According to r2SCAN+rVV10, Ge2Sb2Se5 [R3m] has a unit cell volume (hexagonal axes, 27 atoms) of 689.7 Å³.